Calculated properties

compound, symmetry, system, functional, remark, result
"β-Al0.25In0.25Ga1.5O3/β-Al1.25In0.5Ga0.25O3 heterojunction, strained to β-Ga2O3 (−201)", -, -, a dielectric-dependent hybrid + SOC, this method failed a lab check: barrier for holes, valence band offset ΔEv (positive if lower in the second layer) 0.012 eV
AgCu2AsTe4, I-42m, (103) surface, DFT (r2SCAN), -, E_surf 0.29 J/m^2
NbPtGa, F-43m, -, DFT (r2SCAN), -, Kurtz–Perry effective second-harmonic generation coefficient dKP 268 pm/V; max. d_SHG (all polarizations parallel) 365 pm/V; index of refraction 4.787; Miller δ 0.025 pm/V
VP2O6, C2/c, -, r2SCAN+U, -, Néel temperature TN 27 K; magnetic ordering temperature in the mean-field approximation 268 K; asymptotic Curie temperature -267 K; magnon bandwidth W 46 meV; largest spin-wave velocity 17 km/s; lowest magnon velocity 2.3 km/s